With r2SCAN meta-GGA, we obtain for tetragonal Bi2LaO4I [P4/mmm, #123] an electron Fröhlich coupling constant of 1.36, a binding energy of the electron polaron of 53 meV, a polaron mass for electrons of 0.31 m₀ and a mean polar LO phonon energy of 39 meV.
With r2SCAN meta-GGA, we obtain for triclinic TaY3O7 [P-1, #2] an electron Fröhlich coupling constant of 4.34, a binding energy of the electron polaron of 331 meV and a mean polar LO phonon energy of 71 meV.
With r2SCAN meta-GGA, we obtain for PbTeO3 [P41] an electron Fröhlich coupling constant of 2.95, a binding energy of the electron polaron of 105 meV, a polaron mass for electrons of 1.3 m₀, a valence-band Fröhlich constant of 4.91, a h⁺ polaron binding energy of 181 meV and a mean polar LO phonon energy of 34 meV.
Calculations on Cu2MoS4 [P-42m] with r2SCAN+rVV10 and r2SCAN yield an electron Fröhlich coupling constant of 0.175, a binding energy of the electron polaron of 8.0 meV, a polaron mass for electrons of 1.2 m₀, a valence-band Fröhlich constant of 0.167, a h⁺ polaron binding energy of 7.6 meV and a polaronic hole mass of 1.1 m₀.
Calculations on orthorhombic CaBaSi [Pnma, #62] with r2SCAN meta-GGA yield an electron Fröhlich coupling constant of 0.502, a binding energy of the electron polaron of 13 meV, a polaron mass for electrons of 0.33 m₀, a valence-band Fröhlich constant of 0.897 and a h⁺ polaron binding energy of 23 meV.
With r2SCAN meta-GGA, we obtain for monoclinic TaMg2N3 [C2/c, #15] an electron Fröhlich coupling constant of 1.37, a binding energy of the electron polaron of 105 meV, a polaron mass for electrons of 0.84 m₀, a valence-band Fröhlich constant of 1.38, a h⁺ polaron binding energy of 105 meV and a polaronic hole mass of 0.85 m₀.
Calculations on Ag2GaAlO4 [P-3m1] with r2SCAN meta-GGA yield an electron Fröhlich coupling constant of 0.865, a binding energy of the electron polaron of 57 meV, a polaron mass for electrons of 0.49 m₀ and a mean polar LO phonon energy of 66 meV.
With r2SCAN+rVV10 and r2SCAN, we obtain for AuCl [I41/amd] an electron Fröhlich coupling constant of 0.177, a binding energy of the electron polaron of 3.6 meV, a polaron mass for electrons of 0.19 m₀, a valence-band Fröhlich constant of 0.347, a h⁺ polaron binding energy of 7.2 meV and a polaronic hole mass of 0.45 m₀.
Calculations on Zn4SiS6 [Cc] with r2SCAN meta-GGA yield an electron Fröhlich coupling constant of 0.826, a binding energy of the electron polaron of 29 meV, a polaron mass for electrons of 0.31 m₀, a valence-band Fröhlich constant of 1.46, a h⁺ polaron binding energy of 53 meV and a polaronic hole mass of 1.1 m₀.
With r2SCAN meta-GGA, we obtain for orthorhombic Ga2GeO5 [Pnnm, #58] an electron Fröhlich coupling constant of 1.51, a binding energy of the electron polaron of 109 meV, a polaron mass for electrons of 0.42 m₀, a valence-band Fröhlich constant of 5.92 and a mean polar LO phonon energy of 71 meV.
Calculations on orthorhombic Ca4CN4 [Pnma, #62] with r2SCAN meta-GGA yield an electron Fröhlich coupling constant of 1.93, a binding energy of the electron polaron of 103 meV, a polaron mass for electrons of 0.83 m₀ and a mean polar LO phonon energy of 52 meV.
Calculations on beta-InI3O9 with r2SCAN+rVV10 and r2SCAN yield an electron Fröhlich coupling constant of 3.11, a binding energy of the electron polaron of 140 meV, a polaron mass for electrons of 1.9 m₀ and a mean polar LO phonon energy of 43 meV.
With r2SCAN+rVV10 and r2SCAN, we obtain for monoclinic Sn2Zn2SbP3 [C2, #5] an electron Fröhlich coupling constant of 0.067, a binding energy of the electron polaron of 2.5 meV, a polaron mass for electrons of 0.084 m₀, a valence-band Fröhlich constant of 0.128, a h⁺ polaron binding energy of 4.8 meV and a mean polar LO phonon energy of 37 meV.
Calculations on orthorhombic CuLa3O2S3 [Pnma, #62] with r2SCAN meta-GGA yield an electron Fröhlich coupling constant of 2.24, a binding energy of the electron polaron of 94 meV, a polaron mass for electrons of 2.1 m₀, a valence-band Fröhlich constant of 1.86, a h⁺ polaron binding energy of 77 meV and a polaronic hole mass of 1.2 m₀.
Calculations on orthorhombic La4O4SeS2 [Amm2, #38] with r2SCAN meta-GGA yield an electron Fröhlich coupling constant of 1.87, a binding energy of the electron polaron of 82 meV, a polaron mass for electrons of 0.75 m₀, a valence-band Fröhlich constant of 2.69, a h⁺ polaron binding energy of 116 meV and a polaronic hole mass of 2.4 m₀.
With r2SCAN meta-GGA, we obtain for Zn3WN4 [I-42m] an electron Fröhlich coupling constant of 1.01, a binding energy of the electron polaron of 70 meV, a polaron mass for electrons of 0.89 m₀ and a mean polar LO phonon energy of 69 meV.
Calculations on rhombohedral SnS2 [R-3m, #166] with r2SCAN+rVV10 and r2SCAN yield an electron Fröhlich coupling constant of 1.06, a binding energy of the electron polaron of 39 meV, a valence-band Fröhlich constant of 1.60, a h⁺ polaron binding energy of 61 meV, a polaronic hole mass of 1.6 m₀ and a mean polar LO phonon energy of 37 meV.
With r2SCAN meta-GGA, we obtain for hexagonal Cs2S2O6 [P63mc, #186] an electron Fröhlich coupling constant of 6.22, a valence-band Fröhlich constant of 11.4 and a mean polar LO phonon energy of 24 meV.